compound	space group	system	method	remark	result
Ga2MgGeN4	I-42m, no. 121	-	DFT-r2SCAN	signs depend on the cell's orientation	piezoelectric stress coefficient e14 -0.43 C/m²; piezoelectric stress coefficient e36 -0.58 C/m²
CdTe	-	chlorine–indium defect pair (ClTe–InCd)	DFT-r2SCAN	-	metastable (+2/+1) double donor level above the valence band 0.72 eV; metastable (+1/0) donor level above the valence band 0.65 eV
RbPdPaS3	Cmcm	-	r2SCAN+rVV10 shifted to the HSE06 gap	-	long-wavelength index of refraction 2.72; electronic part of the relative permittivity (ε_el) 7.42; n(589 nm) 3.40; long-wavelength refractive-index anisotropy 0.647; birefringence Δn at 589 nm 1.895; direct-transition absorption onset at α = 1 × 10⁴ cm⁻¹ 1.89 eV
C13H10N2O3	P-1, no. 2	-	r2SCAN+rVV10	-	hole eff. mass (10° from a) 4.6 m0; hole mass along an axis tilted 10° from [1−11] 30 m0; hole effective mass at 20° from the normal to the ac plane 35 m0
Cd3Te2Cl2	I213	-	r2SCAN+D3(BJ)	without LO-TO splitting	top zone-centre optical mode 198 cm^-1
Sn3Sr	P4mm, no. 99	-	DFT-r2SCAN	-	real part of the dielectric function at 633 nm -5.9; imaginary permittivity ε″ at 633 nm 21
L11 CuPt	-	substitutional silver on the platinum site (AgPt), 1 in 16	rVV10	-	substitution energy 0.7 eV
PtRu2Nb	P4/mmm, no. 123	-	RPA@r2SCAN	-	formation energy per atom -0.4 eV/atom
NaBa2Ni3O6	C2/m	-	r2SCAN+U	-	elastic tensor component C11 139 GPa; elastic tensor component C12 43.1 GPa; elastic tensor component C13 64.1 GPa; elastic tensor component C22 179 GPa; elastic tensor component C23 52.8 GPa; elastic tensor component C33 146 GPa
Ti5SiSb2	I4/mcm, no. 140	(100) surface	the study of adsorption in HSE06+D4 (starting from r2SCAN's structures)	-	H adsorption energy (HSE06+D4) -1.39 eV; HSE06-D4 adsorption energy of CO -3.60 eV; ΔΔE_ads(H − CO) with the D4-corrected HSE06 hybrid functional 2.21 eV
LiKSi2O5	P21, no. 4	holes	r2SCAN + spin-orbit coupling	The holes are so heavy that they may hop rather than move in bands, which the calculation assumes	Seebeck coefficient (1e+18 cm⁻³ doping, 900 K) 862 μV/K; Seebeck coefficient (1e+19 cm⁻³ doping, 900 K) 664 μV/K; Seebeck coefficient (1e+20 cm⁻³ doping, 900 K) 465 μV/K; Seebeck coefficient (1e+21 cm⁻³ doping, 900 K) 265 μV/K
Ca3Rh2Se6O18	R-3c, no. 167	-	DFT-r2SCAN	-	avg. Bader charge (Ca) 1.68 e; avg. Bader charge (Rh) 1.46 e; avg. Bader charge (Se) 2.02 e; avg. Bader charge (O) -1.12 e